Simulation summary

At the r2SCAN level, YRuGa2 (P21/m, monoclinic) shows an absorption of a small sphere in water (400 to 700 nm) of 16 μm²/μm³ and an absorption of a small sphere in water (700 to 1350 nm) of 5.1 μm²/μm³.

At the r2SCAN level, Ca8IrSn2 (C2/m) shows an absorption of a small sphere in water (400 to 700 nm) of 20 μm²/μm³ and an absorption of a small sphere in water (700 to 1350 nm) of 6.0 μm²/μm³.